At the PBEsol level, Sr2RuNbO6 in P4/mmm shows a net moment per formula unit of 1.04 μB. At the r2SCAN level, Zr3Cu5 in Fmm2 (remark: the magnetic order is undecided) shows a net magnetic moment of 0.25 μB/formula unit. At the r2SCAN level, CuFe3Cr2S8 in Imm2 shows a magnetic moment of 10.18 μB/formula unit. According to r2SCAN, Ti7Nb2Mn12AlSn2 in P-3m1 (remark: the magnetic order is undecided) has a magnetic moment per formula unit of 13.50 μB. At the r²SCAN+rVV10 level, Mg2AgBi2 in C2/m shows a magnetic moment per formula unit of 0.00 μB. According to HSEsol, K2AsBr5 in I4mm has a magnetic moment per formula unit of 0.00 μB. According to PBE, TaVSe5 in I4mm has a net moment per formula unit of 0.46 μB. At the r2SCAN level, V(OH)F in Cc shows a total magnetic moment per formula unit of 0.00 μB. According to r2SCAN, Y4NpS5 in I4/mmm has a net magnetic moment of 0.00 μB per formula unit. According to PBE, Zn2NCl in Pna21 has a total spin moment per formula unit of 0.00 μB. At the r²SCAN+rVV10 level, CdAu2SiTe4 in I222 shows a total spin moment of 0.00 μB/formula unit. According to r2SCAN, Cs2TlMnCl6 in Fm-3m (remark: other calculations of this phase find no net moment) has a total spin moment of 4.0 μB/formula unit. According to r2SCAN, Ga2TaNb3O12 in Cm has a magnetic moment of 0.00 μB/formula unit. According to HISS, Zr2VSe6 in R-3 (remark: another spin order may be lower) has a magnetic moment of 1.00 μB/formula unit. According to r²SCAN+rVV10, Ag2HgSnTeSe3 in Cm has a magnetic moment of 0.00 μB per formula unit. At the HSE06 level, YCu3O3 in P2/c shows a total magnetic moment of 0.00 μB per formula unit.